compound  symmetry  case  theory  remark  result  lab value
Nb$_8$Pd(0 0 1)  Fmmm  d$_{slab}$ = 6.9 Å  r2SCAN  -  surface energy 2.60 J/m²  -
ordered W$_{1.5}$Mo$_{1.5}$Ni  P4mm  +4.5% shear deformation between [001] and [110]  LDA  -  density of states within about 0.2 eV of the Fermi level 0.822 states/eV per atom  -
Mg$_4$Bi  I4/m  -  r2SCAN  -  bulk modulus 42 GPa  -
double perovskite Ba2ScTaO6  Fm-3m  -  r2SCAN  -  magnetic moment 0.00 μB per atom  -
TiSi$_2$C$_3$  P6$_3$mc  uniaxial [0001] strain of +1%  PBEsol+DMFT  -  largest lasting moment of a d shell in the paramagnet 0.000 μB; largest instantaneous moment of a d shell 1.463 μB  -
CsInSnBr$_6$  P312  -  r2SCAN+rVV10  -  quadrupole coupling size (In) 11.4 MHz; highest NQR line (In) 1.91 MHz; field gradient Vzz (Sn) 1.33 ×10²¹ V/m²; field gradient's asymmetry (Sn) 0.00; field gradient Vzz (Br) 20.9 ×10²¹ V/m²; field gradient's asymmetry (Br) 0.89  -
Rb$_4$MnBr$_7$  C2/m  -  r2SCAN+U+rVV10  -  distance to the next valence band of its spin 0.00 eV  -
K$_2$Ca$_2$(SO$_4$)$_3$  P2$_1$3  -  r2SCAN shifted to the HSE06 gap  -  refractive index at long wavelengths 1.54; electronic permittivity 2.37; refractive index at 589 nm 1.55; Abbe number 80; onset of direct absorption at 1 per μm 8.31 eV; calculated onset above band gap 1.05 eV  K2Ca2(SO4)3 (phase not stated): refractive index = 1.527 (at 589 nm, only one index listed)
Cs$_3$In$_2$Cl$_9$  R$\bar{3}$c  -  r2SCAN+rVV10  -  field gradient Vzz (Cs) 1.78 ×10²¹ V/m²; field gradient's asymmetry (Cs) 0.14; quadrupole coupling size (Cs) 0.147 MHz; highest NQR line (Cs) 0.032 MHz; field gradient Vzz (In) 4.85 ×10²¹ V/m²; field gradient's asymmetry (In) 0.00  -
ordered CuGa$_{0.5}$Al$_{0.5}$Se$_2$  I$\bar{4}$2m  N on the Se site (NSe)  r2SCAN with HSE06 band edges  further charges may be stable  zero phonon line (electron capture at charge 0) 0.98 eV; relaxation energy (electron capture at charge 0) 0.12 eV; emission peak if radiative (electron capture at charge 0) 0.86 eV; emission width at 300 K (electron capture at charge 0) 0.19 eV  -
SrZnAsH  P3m1  -  MACE-MPA-0+D3(BJ) (machine-learned potential)  -  formation energy -0.77 eV per atom  -
HfMnGa$_2$  P4/mmm  -  r2SCAN  -  colour CIELAB (L*) 77; colour CIELAB (a*) 0.00; colour CIELAB (b*) 2; colour CIELAB (C*) 2  -
SiGe3  R3m  +3% biaxial strain in the (0001) plane  PBEsol  -  calculated band gap 0.00 eV  -
Ag2Cl3  R-3c  -  r2SCAN+rVV10  -  volume 22.4 Å³ per atom  -
Tb$_6$IrBr$_{10}$  P$\bar{1}$  -  r2SCAN+rVV10  -  elastic constant (C45) 3.7 GPa; elastic constant (C46) -1.7 GPa; elastic constant (C56) -0.6 GPa  -
La2CoNi3As4  P-4m2  -  r2SCAN  -  quadrupole coupling size (Co) 50.4 MHz; highest NQR line (Co) 10.8 MHz  -
selenious anhydride  P2$_1$2$_1$2$_1$  -  r2SCAN and r2SCAN+rVV10  -  static dielectric constant 10.3  -
cobalt monoboride(1 1 0)  I4$_1$/amd  d$_{slab}$ = 4.1 Å  r2SCAN+rVV10  -  density of states within about 0.2 eV of the Fermi level 0.558 states/eV per atom  -
NdNiIn4  Cmcm  -  r2SCAN  -  absorption of a small sphere in water (400 to 700 nm) 12 μm²/μm³; absorption of a small sphere in water (700 to 1350 nm) 4.4 μm²/μm³  -
C$_8$H$_{26}$Br$_6$O$_4$S$_4$Te  P$\bar{1}$  -  r2SCAN+rVV10  -  electron density of states mass 5.9 m_e; effective density of conduction states at 300 K 3.6e+20 per cm³; distance to the next conduction band 0.03 eV; hole mass 12 m_e; hole density of states mass 8.4 m_e; effective density of valence states at 300 K 6.1e+20 per cm³  -
Sr$_2$Cu$_4$Ge$_3$Sb  P$\bar{4}$m2  -  r2SCAN  -  mean Bader charge (Sr) 1.38 e; mean Bader charge (Cu) -0.22 e; mean Bader charge (Ge) -0.51 e; mean Bader charge (Sb) -0.35 e  -
ZrV2O6  Cm  -  r2SCAN+U  -  electron density of states mass 7.0 m_e; effective density of conduction states at 300 K 4.6e+20 per cm³; distance to the next conduction band of its spin 0.17 eV; hole mass 22 m_e; hole density of states mass 18 m_e; effective density of valence states at 300 K 2e+21 per cm³  -
barium zirconium selenide  Pnma  -  r2SCAN+rVV10  -  bulk modulus 50 GPa  -
BaMnSi  P2$_1$3  -  PBE  -  magnetic moment 1.07 μB per atom  -